When AlGaRu2 [P4/mmm, No. 123] is calculated with r²SCAN, the cell volume V is 53.48 Å³, the number of atoms in the cell is 4 and the volume per atom is 13.37 Å³.